DFT results

We ran SevenNet-0 (machine-learned potential) on KLiS [#187] and found that its volume of the conventional unit cell (3 atoms) is 70.66 Å³ and its volume per atom is 23.55 Å³.

We ran PET-OMAD-S (machine-learned potential) on Ag2LuB6 [#65] and found that its volume of the conventional unit cell is 184.7 Å³ and its number of formula units Z is 2.